First-principles data

crystal  space group  method  unit cell volume (20 atoms) [Å³]
LuAlO3  Pnma  PBE0  198.6